DFT results

Calculations on p-type carriers in chalcopyrite CuBSe$_2$ with r2SCAN+SOC yield a maximum PF/τ at 300 K of 12 ×10¹⁰ W/(m K² s), a maximum PF/τ at 600 K of 38 ×10¹⁰ W/(m K² s) and a maximum PF/τ at 900 K of 59 ×10¹⁰ W/(m K² s).
Calculations on p-type carriers in Ta$_2$O$_5$ (C2/m) with HSE06+SOC yield a maximum PF/τ at 300 K of 11 ×10¹⁰ W/(m K² s), a maximum PF/τ at 600 K of 30 ×10¹⁰ W/(m K² s) and a maximum PF/τ at 900 K of 46 ×10¹⁰ W/(m K² s).
Calculations on electrons as charge carriers in InBiTe$_3$ (P2$_1$/m) with r2SCAN+SOC (remark: The undoped crystal's own electrons and holes change the coefficient by 10 μV/K or more up to 10¹⁸ per cm³ at 300 K, up to 10¹⁹ at 600 K and up to 10²⁰ at 900 K, and the second set's often at heavier doping and lower temperature too. Those values hang on the gap, and on giving electrons and holes the same relaxation time. r2SCAN usually makes a gap too narrow. HSE06 gives these bands a gap of 0.24 eV) yield a maximum PF/τ at 300 K of 4.1 ×10¹⁰ W/(m K² s), a maximum PF/τ at 600 K of 7.7 ×10¹⁰ W/(m K² s) and a maximum PF/τ at 900 K of 9.5 ×10¹⁰ W/(m K² s).
Calculations on p-type carriers in ZnErAsO (P4/nmm) with HSE06 yield a maximum PF/τ at 300 K of 40 ×10¹⁰ W/(m K² s), a maximum PF/τ at 600 K of 87 ×10¹⁰ W/(m K² s) and a maximum PF/τ at 900 K of 120 ×10¹⁰ W/(m K² s).
With HSE06+SOC, we obtain for holes in ScBr3 (R-3) a maximum PF/τ at 300 K of 8.5 ×10¹⁰ W/(m K² s), a maximum PF/τ at 600 K of 20 ×10¹⁰ W/(m K² s) and a maximum PF/τ at 900 K of 26 ×10¹⁰ W/(m K² s).
Calculations on p-type carriers in Pt$_4$Ti$_2$HfSb$_4$ (I-42m) with HSE06+SOC yield a maximum PF/τ at 300 K with a Seebeck coefficient of at least 100 μV/K in magnitude of 16 ×10¹⁰ W/(m K² s).
With r2SCAN+SOC, we obtain for p-type carriers in Sr$_3$Si$_2$P$_4$ (C2/c) (remark: The undoped crystal's own electrons and holes change the coefficient by 10 μV/K or more up to 10¹⁸ per cm³ at 900 K, and the second set's often at heavier doping and lower temperature too. Those values hang on the gap, and on giving electrons and holes the same relaxation time. r2SCAN usually makes a gap too narrow. HSE06 gives these bands a gap of 1.56 eV) a maximum PF/τ at 300 K of 9.3 ×10¹⁰ W/(m K² s), a maximum PF/τ at 600 K of 17 ×10¹⁰ W/(m K² s) and a maximum PF/τ at 900 K of 23 ×10¹⁰ W/(m K² s).
Calculations on electrons as charge carriers in SnO$_5$S (C2/c) with HSE06+SOC yield a maximum PF/τ at 300 K of 3.3 ×10¹⁰ W/(m K² s), a maximum PF/τ at 600 K of 9.0 ×10¹⁰ W/(m K² s) and a maximum PF/τ at 900 K of 16 ×10¹⁰ W/(m K² s).
Calculations on p-type carriers in AgAsTeO$_6$ (P-31c) with HSE06+SOC yield a maximum PF/τ at 300 K of 49 ×10¹⁰ W/(m K² s) and a maximum PF/τ at 600 K of 63 ×10¹⁰ W/(m K² s).
With r2SCAN+SOC, we obtain for p-type carriers in CdCu$_2$SiTeSe$_3$ (Cm) (remark: The undoped crystal's own electrons and holes change the coefficient by 10 μV/K or more up to 10¹⁸ per cm³ at 600 K and up to 10¹⁹ at 900 K, and the second set's often at heavier doping and lower temperature too. Those values, of which some even have their sign reversed, hang on the gap, and on giving electrons and holes the same relaxation time. r2SCAN usually makes a gap too narrow. HSE06 gives these bands a gap of 1.28 eV) a maximum PF/τ at 300 K with a Seebeck coefficient of at least 100 μV/K in magnitude of 13 ×10¹⁰ W/(m K² s).
Calculations on p-type carriers in PtLi$_2$O$_3$ (C2/m) with r2SCAN+SOC (remark: The holes are so heavy that they may hop rather than move in bands, which the calculation assumes) yield a maximum PF/τ at 300 K of 21 ×10¹⁰ W/(m K² s), a maximum PF/τ at 600 K of 20 ×10¹⁰ W/(m K² s) and a maximum PF/τ at 900 K of 17 ×10¹⁰ W/(m K² s).
Calculations on p-type carriers in BaCl$_2$·2H$_2$O (P2$_1$/c) with HSE06+SOC (remark: The holes are so heavy that they may hop rather than move in bands, which the calculation assumes) yield a maximum PF/τ at 300 K of 4.7 ×10¹⁰ W/(m K² s), a maximum PF/τ at 600 K of 6.4 ×10¹⁰ W/(m K² s) and a maximum PF/τ at 900 K of 6.8 ×10¹⁰ W/(m K² s).
Calculations on p-type carriers in cation-ordered wurtzite WZn$_3$N$_4$ with r2SCAN+SOC yield a maximum PF/τ at 300 K of 8.3 ×10¹⁰ W/(m K² s), a maximum PF/τ at 600 K of 19 ×10¹⁰ W/(m K² s) and a maximum PF/τ at 900 K of 27 ×10¹⁰ W/(m K² s).
With r2SCAN+SOC, we obtain for electrons as charge carriers in KBN$_2$H$_6$ (P2$_1$) a maximum PF/τ at 300 K of 11 ×10¹⁰ W/(m K² s), a maximum PF/τ at 600 K of 26 ×10¹⁰ W/(m K² s) and a maximum PF/τ at 900 K of 39 ×10¹⁰ W/(m K² s).
Calculations on p-type carriers in cubic TiRb$_2$F$_6$ with HSE06+SOC (remark: The holes are so heavy that they may hop rather than move in bands, which the calculation assumes) yield a maximum PF/τ at 300 K of 15 ×10¹⁰ W/(m K² s), a maximum PF/τ at 600 K of 12 ×10¹⁰ W/(m K² s) and a maximum PF/τ at 900 K of 10 ×10¹⁰ W/(m K² s).
With r2SCAN+SOC, we obtain for electrons as charge carriers in TiMgN$_2$ (R-3m) (remark: The undoped crystal's own electrons and holes change the coefficient by 10 μV/K or more up to 10¹⁸ per cm³ at 600 K and up to 10¹⁹ at 900 K, and the second set's often at heavier doping and lower temperature too. Those values hang on the gap, and on giving electrons and holes the same relaxation time. r2SCAN usually makes a gap too narrow. HSE06 gives these bands a gap of 1.27 eV) a maximum PF/τ at 300 K of 13 ×10¹⁰ W/(m K² s), a maximum PF/τ at 600 K of 34 ×10¹⁰ W/(m K² s) and a maximum PF/τ at 900 K of 61 ×10¹⁰ W/(m K² s).
Calculations on holes in RhSnTe (P21/c) with r2SCAN+SOC (remark: The undoped crystal's own electrons and holes change the coefficient by 10 μV/K or more up to 10¹⁸ per cm³ at 300 K, up to 10¹⁹ at 600 K and up to 10²⁰ at 900 K, and the second set's often at heavier doping and lower temperature too. Those values hang on the gap, and on giving electrons and holes the same relaxation time. r2SCAN usually makes a gap too narrow. HSE06 gives these bands a gap of 0.49 eV) yield a maximum PF/τ at 300 K of 17 ×10¹⁰ W/(m K² s), a maximum PF/τ at 600 K of 45 ×10¹⁰ W/(m K² s) and a maximum PF/τ at 900 K of 68 ×10¹⁰ W/(m K² s).
Calculations on p-type carriers in Zn$_2$CaAs$_2$ (P-3m1) with HSE06+SOC yield a maximum PF/τ at 300 K of 4.4 ×10¹⁰ W/(m K² s), a maximum PF/τ at 600 K of 16 ×10¹⁰ W/(m K² s) and a maximum PF/τ at 900 K of 33 ×10¹⁰ W/(m K² s).
With r2SCAN+SOC, we obtain for holes in BaTe2 (Pnma) (remark: The undoped crystal's own electrons and holes change the coefficient by 10 μV/K or more up to 10¹⁸ per cm³ at 600 K and up to 10¹⁹ at 900 K, and the second set's often at heavier doping and lower temperature too. Those values, of which some even have their sign reversed, hang on the gap, and on giving electrons and holes the same relaxation time. r2SCAN usually makes a gap too narrow. HSE06 gives these bands a gap of 0.76 eV) a maximum PF/τ at 300 K of 11 ×10¹⁰ W/(m K² s), a maximum PF/τ at 600 K of 20 ×10¹⁰ W/(m K² s) and a maximum PF/τ at 900 K of 23 ×10¹⁰ W/(m K² s).
Calculations on electrons as charge carriers in orthorhombic BaH$_2$ with r2SCAN+SOC yield a maximum PF/τ at 300 K of 13 ×10¹⁰ W/(m K² s), a maximum PF/τ at 600 K of 36 ×10¹⁰ W/(m K² s) and a maximum PF/τ at 900 K of 61 ×10¹⁰ W/(m K² s).
With HSE06+SOC, we obtain for p-type carriers in AgLaBaSe$_3$ (Cmcm) a maximum PF/τ at 300 K of 5.4 ×10¹⁰ W/(m K² s), a maximum PF/τ at 600 K of 15 ×10¹⁰ W/(m K² s) and a maximum PF/τ at 900 K of 24 ×10¹⁰ W/(m K² s).
Calculations on electrons as charge carriers in defect chalcopyrite Ga$_2$HgS$_4$ with HSE06+SOC yield a maximum PF/τ at 300 K of 1.9 ×10¹⁰ W/(m K² s), a maximum PF/τ at 600 K of 5.3 ×10¹⁰ W/(m K² s) and a maximum PF/τ at 900 K of 10 ×10¹⁰ W/(m K² s).
With r2SCAN+SOC, we obtain for holes in CsTbS2 (R-3m) a maximum PF/τ at 300 K with a Seebeck coefficient of at least 100 μV/K in magnitude of 7.5 ×10¹⁰ W/(m K² s).
Calculations on electrons as charge carriers in ordered Mg$_{0.8}$Cd$_{0.2}$Se (P3m1) with HSE06+SOC yield a maximum PF/τ at 300 K of 1.6 ×10¹⁰ W/(m K² s), a maximum PF/τ at 600 K of 3.2 ×10¹⁰ W/(m K² s) and a maximum PF/τ at 900 K of 4.7 ×10¹⁰ W/(m K² s).
Calculations on electrons as charge carriers in InKBr$_3$ (P-3) with HSE06+SOC yield a maximum PF/τ at 300 K of 3.7 ×10¹⁰ W/(m K² s), a maximum PF/τ at 600 K of 8.3 ×10¹⁰ W/(m K² s) and a maximum PF/τ at 900 K of 10 ×10¹⁰ W/(m K² s).
With r2SCAN+SOC, we obtain for electrons in Ba2CdAs2 (Cmc21) (remark: The undoped crystal's own electrons and holes change the coefficient by 10 μV/K or more up to 10¹⁸ per cm³ at 900 K, and the second set's often at heavier doping and lower temperature too. Those values hang on the gap, and on giving electrons and holes the same relaxation time. r2SCAN usually makes a gap too narrow. HSE06 gives these bands a gap of 1.03 eV) a maximum PF/τ at 300 K with a Seebeck coefficient of at least 100 μV/K in magnitude of 1.6 ×10¹⁰ W/(m K² s), a maximum PF/τ at 600 K with a Seebeck coefficient of at least 100 μV/K in magnitude of 4.5 ×10¹⁰ W/(m K² s) and a maximum PF/τ at 900 K with a Seebeck coefficient of at least 100 μV/K in magnitude of 12 ×10¹⁰ W/(m K² s).
Calculations on electrons as charge carriers in cristobalite-type BPO$_4$ with r2SCAN+SOC yield a maximum PF/τ at 300 K of 3.1 ×10¹⁰ W/(m K² s), a maximum PF/τ at 600 K of 8.6 ×10¹⁰ W/(m K² s) and a maximum PF/τ at 900 K of 15 ×10¹⁰ W/(m K² s).
Calculations on p-type carriers in SnO$_2$ (Pbcn) with r2SCAN+SOC yield a maximum PF/τ at 300 K of 9.3 ×10¹⁰ W/(m K² s), a maximum PF/τ at 600 K of 16 ×10¹⁰ W/(m K² s) and a maximum PF/τ at 900 K of 18 ×10¹⁰ W/(m K² s).
Calculations on electrons as charge carriers in Ta$_3$LuO$_9$ (P2$_1$/m) with r2SCAN+SOC yield a maximum PF/τ at 300 K of 10 ×10¹⁰ W/(m K² s), a maximum PF/τ at 600 K of 19 ×10¹⁰ W/(m K² s) and a maximum PF/τ at 900 K of 24 ×10¹⁰ W/(m K² s).
With r2SCAN+SOC, we obtain for electrons as charge carriers in C$_4$H$_6$ClLiN$_2$ (Pca2$_1$) (remark: The electrons are so heavy that they may hop rather than move in bands, which the calculation assumes) a maximum PF/τ at 300 K of 3.7 ×10¹⁰ W/(m K² s), a maximum PF/τ at 600 K of 5.6 ×10¹⁰ W/(m K² s) and a maximum PF/τ at 900 K of 6.7 ×10¹⁰ W/(m K² s).
With HSE06+SOC, we obtain for p-type carriers in Sn$_3$S$_4$ (C2/m) a maximum PF/τ at 300 K with a Seebeck coefficient of at least 100 μV/K in magnitude of 4.1 ×10¹⁰ W/(m K² s).
With HSE06+SOC, we obtain for p-type carriers in reidite (ZrSiO$_4$) (I4$_1$/a) a maximum PF/τ at 300 K of 21 ×10¹⁰ W/(m K² s), a maximum PF/τ at 600 K of 43 ×10¹⁰ W/(m K² s) and a maximum PF/τ at 900 K of 52 ×10¹⁰ W/(m K² s).